Simulation summary

We ran r2SCAN on BiO6Ru2(10-12) surface (P-31m) (outermost layer O, subsurface Ru) and found that its filled surface-state level above Ev is 0.14 eV and its mean of the two principal surface stresses (tension positive) is 0.2 N/m.
When the (010) surface of BaCuTe2O7 (Ama2) (ending in half a plane of O over O) is calculated with r2SCAN, the filled surface-state level above Ev is 0.20 eV and the mean of the two principal surface stresses (tension positive) is 0.2 N/m.
When the (111) surface of Mg2GeO4 (Fd-3m) (ending in half a plane of Mg over 4 O) is calculated with r2SCAN, the filled surface-state level above Ev is 0.23 eV, the unoccupied surface-state depth (Ec − Ess) is 0.69 eV and the mean of the two principal surface stresses (tension positive) is -4.1 N/m.
When the (0001) surface of SrTiSi3O9 (P-6c2) (ending in half a plane of SrTi over 3 O) is calculated with r2SCAN, the filled surface-state level above Ev is 0.67 eV, the unoccupied surface-state depth (Ec − Ess) is 2.26 eV and the mean of the two principal surface stresses (tension positive) is -2.6 N/m.
We ran r2SCAN on C2Sr-II(111) surface (C2/c) (outermost layer C, subsurface Sr) and found that its filled surface-state level above Ev is 0.19 eV and its mean of the two principal surface stresses (tension positive) is 0.3 N/m.
We ran r2SCAN on CaNbO8P2(11-1) surface (C2/m) (outermost layer a half layer of CaO2, subsurface O) and found that its filled surface-state level above Ev is 0.11 eV and its mean of the two principal surface stresses (tension positive) is -0.2 N/m.
We ran r2SCAN+rVV10 on Tm2(C2O4)3·6H2O(112) surface (P-1) (outermost layer 2 O, subsurface H) (remark: 4f levels left out) and found that its filled surface-state level above Ev is 0.20 eV and its mean of the two principal surface stresses (tension positive) is 0.6 N/m.
When CdDy2S4(111) surface (Fd-3m) (outermost layer a half layer of Dy, subsurface Cd) is calculated with r2SCAN+rVV10 (remark: 4f levels left out), the filled surface-state level above Ev is 0.19 eV and the mean of the two principal surface stresses (tension positive) is -0.3 N/m.